DFT results

| compound | space group | system | theory | average nearest-neighbor distance ⟨d<sub>NN</sub>⟩ [Å] | minimum first-shell coordination distance d<sub>min</sub> of Be [Å] | largest Be–ligand distance in the first coordination shell [Å] |
|---|---|---|---|---|---|---|
| rhombohedral BeHgS<sub>2</sub> | R3m, No. 160 | uniaxially strained by +3.6% along [0001], zero transverse strain | PBEsol | 2.228 | 2.080 | 2.254 |